Simulation summary

tetragonal zirconium tetrafluoride (space group I41/amd) by DFT (LDA) → calculated largest energy gap near the Fermi level 5.846 eV, calculated energy gap between occupied and unoccupied states 5.846 eV